Calculated properties

Cd2SnGeS6 [R3, no. 146] by DFT-LDA (remark: doubtful: the gap is so narrow that the bands may be crossed or inverted) -> theoretical band gap 0.06 eV